rutile IrO2 by DFT-LDA -> cell volume (Z = 2) 62.56 Å³
Pd-Ru compound Pd5Ru (Cmmm) by DFT (PBEsol) -> cell volume 171.7 Å³, number of atoms in the cell 12
W2MoS9 (Cmmm) by WC -> cell volume (Z = 2) 654.3 Å³
KPbCu2Br6 (potassium lead copper bromide) (P1) by r2SCAN+rVV10 -> cell volume 266.4 Å³, number of formula units Z 1